Computed values

- orthorhombic dicalcium silicide: HSE06 + SOC undoped conductivity over relaxation time (a, 600 K) 0.0054 ×10¹⁸ per Ω m s, undoped conductivity over relaxation time (a, 900 K) 0.099 ×10¹⁸ per Ω m s, undoped conductivity over relaxation time (b, 600 K) 0.0061 ×10¹⁸ per Ω m s, undoped conductivity over relaxation time (b, 900 K) 0.11 ×10¹⁸ per Ω m s, undoped conductivity over relaxation time (c, 600 K) 0.0022 ×10¹⁸ per Ω m s, undoped conductivity over relaxation time (c, 900 K) 0.049 ×10¹⁸ per Ω m s
- Ga2Te5 (I4/m): HSE06 + SOC undoped conductivity over relaxation time (a, 900 K) 0.0032 ×10¹⁸ per Ω m s, undoped conductivity over relaxation time (c, 900 K) 0.0029 ×10¹⁸ per Ω m s
- MgRuSn₄ (I4/mcm): HSE06 + SOC undoped conductivity over relaxation time (300 K) 140 ×10¹⁸ per Ω m s, undoped conductivity over relaxation time (600 K) 150 ×10¹⁸ per Ω m s, undoped conductivity over relaxation time (900 K) 160 ×10¹⁸ per Ω m s
- MgHgTe₂ (P-4m2): r2SCAN + SOC (remark: The undoped crystal's own electrons and holes change the coefficient by 10 μV/K or more up to 10¹⁸ per cm³ at 900 K, and the second set's often at heavier doping and lower temperature too. Those values hang on the gap, and on giving electrons and holes the same relaxation time. r2SCAN usually makes a gap too narrow. HSE06 gives these bands a gap of 1.13 eV) undoped conductivity over relaxation time (a, 600 K) 0.0013 ×10¹⁸ per Ω m s, undoped conductivity over relaxation time (a, 900 K) 0.034 ×10¹⁸ per Ω m s, undoped conductivity over relaxation time (c, 600 K) 0.0010 ×10¹⁸ per Ω m s, undoped conductivity over relaxation time (c, 900 K) 0.027 ×10¹⁸ per Ω m s
- LiSr₂Ge₃ (Fmmm): HSE06 + SOC undoped conductivity over relaxation time (a, 300 K) 68 ×10¹⁸ per Ω m s, undoped conductivity over relaxation time (a, 600 K) 71 ×10¹⁸ per Ω m s, undoped conductivity over relaxation time (a, 900 K) 75 ×10¹⁸ per Ω m s, undoped conductivity over relaxation time (b, 300 K) 36 ×10¹⁸ per Ω m s, undoped conductivity over relaxation time (b, 600 K) 37 ×10¹⁸ per Ω m s, undoped conductivity over relaxation time (b, 900 K) 39 ×10¹⁸ per Ω m s
- Cu2CdSnSe2S2 (Fmm2): r2SCAN + SOC (remark: The undoped crystal's own electrons and holes change the coefficient by 10 μV/K or more up to 10¹⁸ per cm³ at 300 K, up to 10¹⁹ at 600 K and up to 10²⁰ at 900 K, and the second set's often at heavier doping and lower temperature too. Those values, of which some even have their sign reversed, hang on the gap, and on giving electrons and holes the same relaxation time. r2SCAN usually makes a gap too narrow. HSE06 gives these bands a gap of 0.82 eV) undoped conductivity over relaxation time (300 K) 0.047 ×10¹⁸ per Ω m s, undoped conductivity over relaxation time (600 K) 0.64 ×10¹⁸ per Ω m s, undoped conductivity over relaxation time (900 K) 1.9 ×10¹⁸ per Ω m s
- La₃Si₃Cl₂ (C2/m): r2SCAN + SOC (remark: The undoped crystal's own electrons and holes change the coefficient by 10 μV/K or more up to 10²¹ per cm³ at 300 K, up to 10²¹ at 600 K and up to 10²¹ at 900 K, and the second set's often at heavier doping and lower temperature too. Those values, of which some even have their sign reversed, hang on the overlap, and on giving electrons and holes the same relaxation time. r2SCAN can close a real gap. HSE06 gives these bands no gap) undoped conductivity over relaxation time (300 K) 69 ×10¹⁸ per Ω m s, undoped conductivity over relaxation time (600 K) 68 ×10¹⁸ per Ω m s, undoped conductivity over relaxation time (900 K) 67 ×10¹⁸ per Ω m s
- Ca₂ZnSbN (P4/mmm): r2SCAN + SOC (remark: The undoped crystal's own electrons and holes change the coefficient by 10 μV/K or more up to 10²¹ per cm³ at 300 K, up to 10²¹ at 600 K and up to 10²¹ at 900 K, and the second set's often at heavier doping and lower temperature too. Those values hang on the overlap, and on giving electrons and holes the same relaxation time. r2SCAN can close a real gap. HSE06 gives these bands no gap) undoped conductivity over relaxation time (300 K) 69 ×10¹⁸ per Ω m s, undoped conductivity over relaxation time (600 K) 69 ×10¹⁸ per Ω m s, undoped conductivity over relaxation time (900 K) 72 ×10¹⁸ per Ω m s
- magnesium boronitride (P4/mmm): r2SCAN + SOC (remark: The undoped crystal's own electrons and holes change the coefficient by 10 μV/K or more up to 10¹⁸ per cm³ at 600 K and up to 10¹⁹ at 900 K, and the second set's often at heavier doping and lower temperature too. Those values, of which some even have their sign reversed, hang on the gap, and on giving electrons and holes the same relaxation time. r2SCAN usually makes a gap too narrow. HSE06 gives these bands a gap of 1.26 eV) undoped conductivity over relaxation time (a, 600 K) 0.027 ×10¹⁸ per Ω m s, undoped conductivity over relaxation time (a, 900 K) 0.38 ×10¹⁸ per Ω m s, undoped conductivity over relaxation time (c, 600 K) 0.0089 ×10¹⁸ per Ω m s, undoped conductivity over relaxation time (c, 900 K) 0.12 ×10¹⁸ per Ω m s
- Ru₂SbAs₃ (Pm): r2SCAN + SOC (remark: The undoped crystal's own electrons and holes change the coefficient by 10 μV/K or more up to 10¹⁹ per cm³ at 600 K and up to 10²⁰ at 900 K, and the second set's often at heavier doping and lower temperature too. Those values hang on the gap, and on giving electrons and holes the same relaxation time. r2SCAN usually makes a gap too narrow. HSE06 gives these bands a gap of 0.64 eV) undoped conductivity over relaxation time (third, 300 K) 0.0054 ×10¹⁸ per Ω m s, undoped conductivity over relaxation time (third, 600 K) 0.40 ×10¹⁸ per Ω m s, undoped conductivity over relaxation time (third, 900 K) 2.3 ×10¹⁸ per Ω m s
- BaNiN₃ (C2/m): r2SCAN + SOC (remark: The undoped crystal's own electrons and holes change the coefficient by 10 μV/K or more up to 10¹⁹ per cm³ at 600 K and up to 10²⁰ at 900 K, and the second set's often at heavier doping and lower temperature too. Those values, of which some even have their sign reversed, hang on the gap, and on giving electrons and holes the same relaxation time. r2SCAN usually makes a gap too narrow. HSE06 gives these bands a gap of 1.66 eV; The holes are so heavy that they may hop rather than move in bands, which the calculation assumes) undoped conductivity over relaxation time (third, 300 K) 2.2e-05 ×10¹⁸ per Ω m s, undoped conductivity over relaxation time (third, 600 K) 0.011 ×10¹⁸ per Ω m s, undoped conductivity over relaxation time (third, 900 K) 0.092 ×10¹⁸ per Ω m s
- HfZrTiNi2Pd2As4 (Pm): HSE06 + SOC undoped conductivity over relaxation time (best conducting, 300 K) 26 ×10¹⁸ per Ω m s, undoped conductivity over relaxation time (best conducting, 600 K) 30 ×10¹⁸ per Ω m s, undoped conductivity over relaxation time (best conducting, 900 K) 35 ×10¹⁸ per Ω m s, undoped conductivity over relaxation time (second, 300 K) 15 ×10¹⁸ per Ω m s, undoped conductivity over relaxation time (second, 600 K) 18 ×10¹⁸ per Ω m s, undoped conductivity over relaxation time (second, 900 K) 21 ×10¹⁸ per Ω m s
- Hf₃Pt₄Bi₂Sb₂ (I-42m): r2SCAN + SOC (remark: The undoped crystal's own electrons and holes change the coefficient by 10 μV/K or more up to 10¹⁸ per cm³ at 600 K and up to 10¹⁹ at 900 K, and the second set's often at heavier doping and lower temperature too. Those values, of which some even have their sign reversed, hang on the gap, and on giving electrons and holes the same relaxation time. HSE06 gives these bands a gap of 0.71 eV) undoped conductivity over relaxation time (300 K) 5.8e-05 ×10¹⁸ per Ω m s, undoped conductivity over relaxation time (600 K) 0.031 ×10¹⁸ per Ω m s, undoped conductivity over relaxation time (900 K) 0.32 ×10¹⁸ per Ω m s
- ZrGeSe₃S (Cmc2₁): r2SCAN + SOC (remark: The undoped crystal's own electrons and holes change the coefficient by 10 μV/K or more up to 10¹⁸ per cm³ at 900 K, and the second set's often at heavier doping and lower temperature too. Those values hang on the gap, and on giving electrons and holes the same relaxation time. r2SCAN usually makes a gap too narrow. HSE06 gives these bands a gap of 1.24 eV) undoped conductivity over relaxation time (a, 600 K) 0.0015 ×10¹⁸ per Ω m s, undoped conductivity over relaxation time (a, 900 K) 0.051 ×10¹⁸ per Ω m s, undoped conductivity over relaxation time (b, 600 K) 0.00062 ×10¹⁸ per Ω m s, undoped conductivity over relaxation time (b, 900 K) 0.017 ×10¹⁸ per Ω m s, undoped conductivity over relaxation time (c, 600 K) 0.0013 ×10¹⁸ per Ω m s, undoped conductivity over relaxation time (c, 900 K) 0.037 ×10¹⁸ per Ω m s
- AgVTeO6 (P-31c): r2SCAN + SOC (remark: The undoped crystal's own electrons and holes change the coefficient by 10 μV/K or more up to 10¹⁹ per cm³ at 300 K, up to 10²⁰ at 600 K and up to 10²¹ at 900 K, and the second set's often at heavier doping and lower temperature too. Those values, of which some even have their sign reversed, hang on the gap, and on giving electrons and holes the same relaxation time. r2SCAN usually makes a gap too narrow. HSE06 gives these bands a gap of 1.08 eV) undoped conductivity over relaxation time (a, 300 K) 0.25 ×10¹⁸ per Ω m s, undoped conductivity over relaxation time (a, 600 K) 2.7 ×10¹⁸ per Ω m s, undoped conductivity over relaxation time (a, 900 K) 6.9 ×10¹⁸ per Ω m s, undoped conductivity over relaxation time (c, 300 K) 0.10 ×10¹⁸ per Ω m s, undoped conductivity over relaxation time (c, 600 K) 0.96 ×10¹⁸ per Ω m s, undoped conductivity over relaxation time (c, 900 K) 2.3 ×10¹⁸ per Ω m s
- W2MoTe4Se2 (P3m1): r2SCAN + SOC (remark: The undoped crystal's own electrons and holes change the coefficient by 10 μV/K or more up to 10¹⁸ per cm³ at 300 K, up to 10¹⁹ at 600 K and up to 10²⁰ at 900 K, and the second set's often at heavier doping and lower temperature too. Those values, of which some even have their sign reversed, hang on the gap, and on giving electrons and holes the same relaxation time. r2SCAN usually makes a gap too narrow. HSE06 gives these bands a gap of 0.38 eV) undoped conductivity over relaxation time (300 K) 0.033 ×10¹⁸ per Ω m s, undoped conductivity over relaxation time (600 K) 0.52 ×10¹⁸ per Ω m s, undoped conductivity over relaxation time (900 K) 1.5 ×10¹⁸ per Ω m s
- cadmium monosulfide (R3m): r2SCAN + SOC undoped conductivity over relaxation time (900 K) 0.00028 ×10¹⁸ per Ω m s
- Ba2YCu5S6 (C2/m): HSE06 + SOC undoped conductivity over relaxation time (900 K) 8e-05 ×10¹⁸ per Ω m s
- Cu2ZnSnSe3S (Cm): r2SCAN + SOC (remark: The undoped crystal's own electrons and holes change the coefficient by 10 μV/K or more up to 10¹⁹ per cm³ at 300 K, up to 10²⁰ at 600 K and up to 10²⁰ at 900 K, and the second set's often at heavier doping and lower temperature too. Those values, of which some even have their sign reversed, hang on the gap, and on giving electrons and holes the same relaxation time. r2SCAN usually makes a gap too narrow. HSE06 gives these bands a gap of 0.68 eV) undoped conductivity over relaxation time (300 K) 0.37 ×10¹⁸ per Ω m s, undoped conductivity over relaxation time (600 K) 1.3 ×10¹⁸ per Ω m s, undoped conductivity over relaxation time (900 K) 3.1 ×10¹⁸ per Ω m s
- KYTe₂ (R-3m): HSE06 + SOC undoped conductivity over relaxation time (a, 900 K) 0.00036 ×10¹⁸ per Ω m s, undoped conductivity over relaxation time (c, 900 K) 0.00010 ×10¹⁸ per Ω m s
- Cu₂SiTe₂Se (Cmc2₁): r2SCAN + SOC (remark: The undoped crystal's own electrons and holes change the coefficient by 10 μV/K or more up to 10¹⁹ per cm³ at 600 K and up to 10²⁰ at 900 K, and the second set's often at heavier doping and lower temperature too. Those values, of which some even have their sign reversed, hang on the gap, and on giving electrons and holes the same relaxation time. r2SCAN usually makes a gap too narrow. HSE06 gives these bands a gap of 0.94 eV) undoped conductivity over relaxation time (300 K) 0.00031 ×10¹⁸ per Ω m s, undoped conductivity over relaxation time (600 K) 0.094 ×10¹⁸ per Ω m s, undoped conductivity over relaxation time (900 K) 0.77 ×10¹⁸ per Ω m s
- Mo₃Se₄S₂ (P3m1): HSE06 + SOC undoped conductivity over relaxation time (a, 600 K) 0.0039 ×10¹⁸ per Ω m s, undoped conductivity over relaxation time (a, 900 K) 0.089 ×10¹⁸ per Ω m s, undoped conductivity over relaxation time (c, 600 K) 9.3e-05 ×10¹⁸ per Ω m s, undoped conductivity over relaxation time (c, 900 K) 0.0019 ×10¹⁸ per Ω m s
- Sb2Se3 (Fdd2): HSE06 + SOC undoped conductivity over relaxation time (300 K) 0.00075 ×10¹⁸ per Ω m s, undoped conductivity over relaxation time (600 K) 0.10 ×10¹⁸ per Ω m s, undoped conductivity over relaxation time (900 K) 0.77 ×10¹⁸ per Ω m s
- Hf₂ZrNiPd₃As₄ (Pm): HSE06 + SOC undoped conductivity over relaxation time (best conducting, 300 K) 34 ×10¹⁸ per Ω m s, undoped conductivity over relaxation time (best conducting, 600 K) 37 ×10¹⁸ per Ω m s, undoped conductivity over relaxation time (best conducting, 900 K) 40 ×10¹⁸ per Ω m s, undoped conductivity over relaxation time (second, 300 K) 27 ×10¹⁸ per Ω m s, undoped conductivity over relaxation time (second, 600 K) 28 ×10¹⁸ per Ω m s, undoped conductivity over relaxation time (second, 900 K) 29 ×10¹⁸ per Ω m s
- PrSF (P4/nmm): r2SCAN + SOC undoped conductivity over relaxation time (900 K) 0.00030 ×10¹⁸ per Ω m s
- HfTi₂N₄ (Cmcm): HSE06 + SOC undoped conductivity over relaxation time (c, 300 K) 11 ×10¹⁸ per Ω m s, undoped conductivity over relaxation time (c, 600 K) 14 ×10¹⁸ per Ω m s, undoped conductivity over relaxation time (c, 900 K) 17 ×10¹⁸ per Ω m s
- Ga₂SiTe (I-42d): r2SCAN + SOC (remark: The undoped crystal's own electrons and holes change the coefficient by 10 μV/K or more up to 10¹⁸ per cm³ at 900 K, and the second set's often at heavier doping and lower temperature too. Those values hang on the gap, and on giving electrons and holes the same relaxation time. r2SCAN usually makes a gap too narrow. HSE06 gives these bands a gap of 1.28 eV) undoped conductivity over relaxation time (600 K) 0.00071 ×10¹⁸ per Ω m s, undoped conductivity over relaxation time (900 K) 0.033 ×10¹⁸ per Ω m s
- BaYCuSe₃ (Cmcm): HSE06 + SOC undoped conductivity over relaxation time (900 K) 0.00013 ×10¹⁸ per Ω m s
- CaGaN (P4/nmm): r2SCAN + SOC (remark: The undoped crystal's own electrons and holes change the coefficient by 10 μV/K or more up to 10²¹ per cm³ at 300 K, up to 10²¹ at 600 K and up to 10²¹ at 900 K, and the second set's often at heavier doping and lower temperature too. Those values, of which some even have their sign reversed, hang on the overlap, and on giving electrons and holes the same relaxation time. r2SCAN can close a real gap. HSE06 gives these bands no gap) undoped conductivity over relaxation time (300 K) 360 ×10¹⁸ per Ω m s, undoped conductivity over relaxation time (600 K) 360 ×10¹⁸ per Ω m s, undoped conductivity over relaxation time (900 K) 360 ×10¹⁸ per Ω m s
- HgCdTe₂ (Pmn2₁): HSE06 + SOC undoped conductivity over relaxation time (300 K) 0.00013 ×10¹⁸ per Ω m s, undoped conductivity over relaxation time (600 K) 0.031 ×10¹⁸ per Ω m s, undoped conductivity over relaxation time (900 K) 0.24 ×10¹⁸ per Ω m s
- MgZn₄O₅ (P3m1): r2SCAN + SOC undoped conductivity over relaxation time (a, 900 K) 0.0010 ×10¹⁸ per Ω m s
- monoclinic barium bismuth oxide (C2/m): HSE06 + SOC undoped conductivity over relaxation time (best conducting, 600 K) 0.050 ×10¹⁸ per Ω m s, undoped conductivity over relaxation time (best conducting, 900 K) 0.56 ×10¹⁸ per Ω m s, undoped conductivity over relaxation time (second, 600 K) 0.034 ×10¹⁸ per Ω m s, undoped conductivity over relaxation time (second, 900 K) 0.41 ×10¹⁸ per Ω m s, undoped conductivity over relaxation time (third, 600 K) 0.028 ×10¹⁸ per Ω m s, undoped conductivity over relaxation time (third, 900 K) 0.36 ×10¹⁸ per Ω m s